Simulation summary

- ZrSnSe3Te in Cc: rev-vdW-DF2 formation energy -0.71 eV per atom
- Cd0.143Pb0.857Te in Fm-3m, randomly mixed alloy: r²SCAN+rVV10 formation energy -0.47 eV per atom